DFT results

Within r²SCAN + spin-orbit coupling, electrons as charge carriers in As1 Ca3 P1 [P21/c] (remark: The undoped crystal's own electrons and holes change the coefficient by 10 μV/K or more up to 10¹⁸ per cm³ at 900 K, and the second set's often at heavier doping and lower temperature too. Those values hang on the gap, and on giving electrons and holes the same relaxation time. r2SCAN usually makes a gap too narrow. HSE06 gives these bands a gap of 1.48 eV) is found to have an absolute Seebeck coefficient S(T = 900 K) at doping level N = 1e+18 cm⁻³ of -693 uV/K, an absolute Seebeck coefficient S(T = 900 K) at doping level N = 1e+19 cm⁻³ of -550 uV/K, an absolute Seebeck coefficient S(T = 900 K) at doping level N = 1e+20 cm⁻³ of -354 uV/K and an absolute Seebeck coefficient S(T = 900 K) at doping level N = 1e+21 cm⁻³ of -163 uV/K.
In1 O4 V1 [Cmcm] was studied in SCAN, where its G_iso equals 45.3 GPa, its Young's modulus (isotropic average) equals 116 GPa, its isotropic transverse contraction ratio equals 0.282, its c11 equals 218 GPa, its c12 equals 72.2 GPa and its c13 equals 78.9 GPa.
F-43m CdSe(110) on P-4m2 AlInAs2(100) [zincblende (110)] was studied in HSE06 (remark: not checked against measurements), where its barrier height for holes going from CdSe to AlInAs2 equals -0.85 eV and its barrier height for electrons going from AlInAs2 to CdSe equals -0.87 eV.
Within LDA, Au2 Si2 Y1 [I4/mmm] (under +6.75% shear between [110] and [001]) is found to have a lowest ω_opt(Γ) (< 0 if imaginary) of 59.43 cm-1.
Ca1 Pd2 Zn9 [I41/amd] was studied in r²SCAN, where its R at λ = 450 nm equals 57 %, its R at λ = 550 nm equals 72 %, its R at λ = 633 nm equals 75 % and its R at λ = 650 nm equals 75 %.
The Mössbauer signal from 119Sn nuclei in Rh1 Sn1 Th1 [P-62m] was studied in r²SCAN, where its Sn isomer shift relative to CaSnO3 or SnO2 equals 1.71 mm/s, its electric quadrupole splitting at the tin nucleus equals -0.69 mm/s, its electric field gradient V_zz at Sn equals 8.24 ×10²¹ V/m² and its tin electric field gradient (EFG) asymmetry parameter equals 0.28.
Ga1 La1 Ni1 [C2/m] was studied in r²SCAN, where its L* (CIELAB colour) equals 77, its color coordinate a* equals 2, its CIE 1976 b* coordinate equals 1 and its C*_ab equals 2.
C15H10N4O2 [P-1] was studied in HSE06, where its theoretical energy band gap equals 3.33 eV.